Computed values

Fe2CoPt3 in P2/m; r2SCAN+rVV10 (remark: doubtful: it includes the strain energy of another functional's geometry); ΔH_f: -0.29 eV per atom
Li2CaIn in Fm-3m; DFT (r2SCAN); ΔH_f: -0.35 eV per atom
ScSnSbS5 in P21/m; HSE06+D3; ΔH_f: -0.96 eV per atom
NaGa(SO4)2 in C2/m; DFT (r2SCAN); ΔH_f: -1.74 eV per atom